[rev-vdW-DF2] MoSi2C3 [P63mc, hexagonal], C_Si^{0} (site 1 of 2), calculated in a cell of 48 atoms: density of states within about 0.4 eV of the Fermi level = 0.315 states/eV per atom
[rev-vdW-DF2] InCu3AuAg [P3m1, trigonal]: density of states within about 0.4 eV of the Fermi level = 0.297 states/eV per atom
[DFT-r2SCAN] Mo2Re2S5Te3 [Pm], neutral Re vacancy (4-fold site), 48-atom cell: density of states within about 0.4 eV of the Fermi level = 0.337 states/eV per atom
[HSEsol] Au8Pd4Ca [C2/m, monoclinic], V_Au^{0} (10-fold site), calculated in a cell of 26 atoms: density of states within about 0.4 eV of the Fermi level = 0.244 states/eV per atom
[vdW-DF-cx] Mg3Ag2Ga4Al2 [P-3m1]: density of states within about 0.4 eV of the Fermi level = 0.277 states/eV per atom
[DFT-HSE06] delta′-niobium(III) nitride, F_N, 12.5% F doping: density of states within about 0.4 eV of the Fermi level = 0.246 states/eV per atom
[DFT (LDA)] L12-ordered PtFe3, Zn_Pt, 25% Zn doping: density of states within about 0.4 eV of the Fermi level = 1.519 states/eV per atom, spin polarisation near the Fermi level = -0.13 %, net spin moment of the cell = 27.84 μB, largest spin moment on one atom = 2.236 μB
[HISS] Au3V4 [P6/mmm, hexagonal]: density of states within about 0.4 eV of the Fermi level = 0.908 states/eV per atom
[MS-PBEl] Rh3V [Pm-3m, cubic]: density of states within about 0.4 eV of the Fermi level = 0.618 states/eV per atom
[optB88-vdW] HfZrTi2Si8 [Pm], +1.6% biaxial strain in the (100) plane: density of states within about 0.4 eV of the Fermi level = 0.299 states/eV per atom
[DFT-r2SCAN] Ni4Co5Ru [Pm, monoclinic], Mn_Co (site 3 of 5), 20% Mn doping: density of states within about 0.4 eV of the Fermi level = 0.857 states/eV per atom, spin polarisation near the Fermi level = -42.53 %, net spin moment of the cell = 14.33 μB, largest spin moment on one atom = 3.472 μB
[r²SCAN+SOC] ZrHfCS [R3m, rhombohedral]: density of states within about 0.4 eV of the Fermi level = 0.153 states/eV per atom
[DFT-HSE06] manganese mononitride [I4/mmm, tetragonal], S_N, 1-in-16 replacement: density of states within about 0.4 eV of the Fermi level = 0.206 states/eV per atom, spin polarisation near the Fermi level = -6.39 %, largest spin moment on one atom = 3.647 μB
[DFT (LDA)] Ta3W6NbNi2 [Immm]: density of states within about 0.4 eV of the Fermi level = 0.836 states/eV per atom
[DFT-PBEsol] Th3P4-type Np3As4, Si_As, 1-in-16 replacement: density of states within about 0.4 eV of the Fermi level = 2.475 states/eV per atom, spin polarisation near the Fermi level = 83.45 %, net spin moment of the cell = 37.12 μB, largest spin moment on one atom = 3.019 μB
[BLYP] IrRh2Ni2Al5 [R3m], Si substituting for Al (next to 1 Ir, 1 Ni and 6 Rh), 20% Si: density of states within about 0.4 eV of the Fermi level = 0.352 states/eV per atom
[MGGAC] Al8Ni4Mg [C2/m, monoclinic], Mg_Ni^{0}, calculated in a cell of 26 atoms: density of states within about 0.4 eV of the Fermi level = 0.277 states/eV per atom
[DFT-PBEsol] La2Co2Si3Ge3 [Pmm2], 1 + 1 superlattice: density of states within about 0.4 eV of the Fermi level = 0.370 states/eV per atom
[DFT-r2SCAN] Fe3Pt2Ni7 [P4/mmm], neutral Ni vacancy (next to 4 Fe, 6 Ni and 2 Pt), 48-atom cell: density of states within about 0.4 eV of the Fermi level = 0.588 states/eV per atom, spin polarisation near the Fermi level = -56.28 %, net spin moment of the cell = 62.52 μB, largest spin moment on one atom = 3.371 μB
[OFR2] InZnCa [P31m, trigonal]: density of states within about 0.4 eV of the Fermi level = 0.578 states/eV per atom
[MS1] Co2Zr8N [C2/m, monoclinic] (remark: doubtful: the average over energy may be far from the value at the Fermi level itself, and can even change the other way): density of states within about 0.4 eV of the Fermi level = 0.917 states/eV per atom
[SCAN] Sr2TiRuO6 [Fm-3m]: density of states within about 0.4 eV of the Fermi level = 0.208 states/eV per atom, spin polarisation near the Fermi level = -98.01 %, largest spin moment on one atom = 1.416 μB
[DFT-r2SCAN] Ti2Al [I4/mmm], Pb substituting for Al, 1 in 9: density of states within about 0.4 eV of the Fermi level = 0.869 states/eV per atom
[DFT-r2SCAN] AuCo2Te4 [I41/amd, tetragonal], Br_Te, 1-in-16 replacement: density of states within about 0.4 eV of the Fermi level = 0.330 states/eV per atom
[OFR2] AlZn2Sr4Si5 [P-6m2, hexagonal], Ga_Zn, 1-in-6 replacement (remark: doubtful: the cells may differ in a second way, such as a distortion that only some of them made, so their differences needn't come from the stated change): density of states within about 0.4 eV of the Fermi level = 0.369 states/eV per atom
[DFT-PBEsol] AgAu2Cu5 [Cmmm]: density of states within about 0.4 eV of the Fermi level = 0.277 states/eV per atom, shear modulus (Hill average) = 48.16 GPa, Young's modulus (Hill average) = 131.5 GPa, highest zone-centre vibration of the computed cell = 219.7 cm⁻¹, energy of mixing from Au3Cu5 and Ag3Cu5 in the Cmmm structure = -16.46 meV/atom, Poisson's ratio (Hill average) = 0.365
[DFT-PBEsol] TaZrC2 [P3m1, trigonal], Pb_Ta (site 2 of 3), 1-in-9 replacement: density of states within about 0.4 eV of the Fermi level = 0.281 states/eV per atom
[DFT (LDA)] Sc4SiAsS2 [P2/m], neutral As vacancy, 32-atom cell: density of states within about 0.4 eV of the Fermi level = 0.367 states/eV per atom
[HISS] Ti2Mo3Si4 [P21/c], As substituting for Si (next to 4 Mo, 1 Si and 4 Ti), 1 in 16: density of states within about 0.4 eV of the Fermi level = 0.455 states/eV per atom
[DFT-HSE06] ZnPd14Sc [P4/mmm, tetragonal], Au_Pd (site 2 of 5), 3.57% Au doping: density of states within about 0.4 eV of the Fermi level = 0.703 states/eV per atom
[HISS] Al7NiRh2Ru4 [C2/m, monoclinic], under an applied pressure of 3 GPa: density of states within about 0.4 eV of the Fermi level = 0.181 states/eV per atom
[TPSS] PdSrSi3 [Fmm2, orthorhombic]: density of states within about 0.4 eV of the Fermi level = 0.318 states/eV per atom